Simulation summary

We ran PBEsol+DMFT at 600 K, paramagnetic, with an assumed rate for phonons on Ag3 Mn2 O4 S4 Sr4 (Ibam, #72) and found that its resistivity at 600 K by DMFT is 2157 μΩ cm and its Seebeck coefficient at 600 K by DMFT is -3.8 μV/K.

We ran r²SCAN+DMFT at 600 K with a fixed double counting, paramagnetic, with an assumed rate for phonons on Fe13 Re3 (Amm2, #38) and found that its resistivity at 600 K by DMFT is 68 μΩ cm and its Seebeck coefficient at 600 K by DMFT is 3 μV/K.